Computed values

CdMoTeO6 [P-421m], Sb on Te's site, in the growth that favours it most / r²SCAN+rVV10 with HSE06 band edges / formation energy with Fermi level at valence band top (charge +1): -0.37 eV / formation energy with Fermi level at valence band top (charge -1): 3.40 eV
C₂₈H₂₂CuN₈O₆ (010) [P-1, #2], top layer H, then O (out of CHO), H, a half-occupied layer of H, H, 2 N, C, CH (out of CHO) and O, from the bulk band edges / r²SCAN+rVV10 / surface ionization energy: 5.62 eV
PtLi7 [Fm-3m], +2% biaxial strain in the (001) plane / MS-B86bl (remark: doubtful: the k-mesh, or the interpolation on it, may be too coarse) / density of states within about 0.2 eV of the Fermi level: 0.354 states/eV per atom
Ag₂Au₂Ga₃ [C2/m, #12] / r2SCAN / width of hyperbolic range: 0.00 eV / mean interband ε2 from 800 to 2500 nm: 50
Au6InSb [P4/mmm] / r2SCAN / states at the Fermi level per eV per atom of its element (Au 5d): 0.090 / states at the Fermi level per eV per atom of its element (In 5s): 0.19 / states at the Fermi level per eV per atom of its element (In 5p): 0.39 / states at the Fermi level per eV per atom of its element (Sb 5s): 0.10 / states at the Fermi level per eV per atom of its element (Sb 5p): 0.54
Au₃Ge₄La₂Pd [P-4m2, #115] / r2SCAN / permittivity at 633 nm (ε1): -0.03 / permittivity at 633 nm (ε2): 19
La₇O₄₈Sb₉Ti₈ [P3, #143] / HSE06 / density: 5.49 g/cm³
Sc5Ir3 [C2/m] / r2SCAN / resistivity times mean free path along worst axis: 42.0 ×10⁻¹⁶ Ω m²
ordered Cd₀.₇₅Zn₀.₂₅Se [P-43m, #215], Se antisite on the Zn site / r²SCAN+rVV10 with HSE06 band edges (remark: further charges may be stable) / unpaired electrons (charge +2): 0.00 / unpaired electrons (charge +1): 1 / unpaired electrons (charge 0): 0.00 / unpaired electrons (charge -2): 0.00
GaNb₂ [P4₂/mnm, #136] / r2SCAN / interband ε2 (3 eV): 19 / interband ε2 (5 eV): 12
vanadium dioxyfluoride (VO₂F) [Cc, #9] / HSE06 / calculated least direct gap: 3.32 eV
HgC₁₂N₆H₈Cl₂ [P-1, #2] / r²SCAN+rVV10 / elastic constant (C11): 35.4 GPa / elastic constant (C12): 12.9 GPa / elastic constant (C13): 12.1 GPa / elastic constant (C22): 15.4 GPa / elastic constant (C23): 10.4 GPa / elastic constant (C33): 19.2 GPa